When Pb4SSe2Te (space group R3m) (R3m order with 10% unlike pairs) is calculated with SevenNet-l3i5 (machine-learned potential), the energy relative to the R3m order with 20% unlike pairs is 2.498 meV/atom.